Computed values

Calculations on CaEuH2Cl2 (P4mm, tetragonal) with r2SCAN yield a unit-cell volume (Z = 1) of 105.7 Å³ and a volume per atom of 17.61 Å³.
Calculations on Ge2SbAlTe5 (P3m1, trigonal) with rVV10 yield a unit-cell volume of 268.2 Å³, a number of atoms in the cell of 9 and a volume per atom of 29.80 Å³.
With r2SCAN+rVV10, we obtain for Ca4P2BrI (R-3m, rhombohedral) a unit-cell volume (hexagonal axes) of 672.6 Å³, a number of formula units Z of 3 and a volume per atom of 28.03 Å³.
Calculations on RhPtZn2 (Fm-3m) with PBE yield a unit-cell volume of 225.3 Å³, a number of formula units Z of 4 and a volume per atom of 14.08 Å³.
With HSE06, we obtain for Mg2Y4MnCrB2 (I4/mmm, tetragonal) a unit-cell volume of 450.0 Å³, a number of formula units Z of 2 and a volume per atom of 22.50 Å³.
Calculations on Sc2AlGe2 (Immm, orthorhombic) with r2SCAN yield a unit-cell volume (10 atoms) of 184.6 Å³.
With r2SCAN, we obtain for NaRhGe (P4/nmm, tetragonal) a unit-cell volume (6 atoms) of 116.9 Å³.
With r2SCAN, we obtain for CuMnTe2 (Pna2_1, orthorhombic) a unit-cell volume (Z = 4) of 444.8 Å³.
With r2SCAN, we obtain for Ac3Po4 (I-43d) a unit-cell volume (Z = 4) of 1078 Å³.
With r2SCAN+D3(BJ), we obtain for C3H5NTe2 (P-1, triclinic) a unit-cell volume of 333.1 Å³, a number of formula units Z of 2 and a volume per atom of 15.14 Å³.
With AM05, we obtain for Na2NiO2 (I4/mmm, tetragonal) a unit-cell volume (Z = 2) of 190.3 Å³.
Calculations on CaLa2FeO6 (R-3) with PBEsol yield a unit-cell volume (hexagonal axes) of 378.6 Å³, a number of atoms in the cell of 30 and a volume per atom of 12.62 Å³.